DFT results

Within DFT (r2SCAN), AgSnF6 (#2) (remark: without LO-TO splitting) is found to have a highest-frequency Γ mode without LO–TO splitting of 600 cm⁻¹.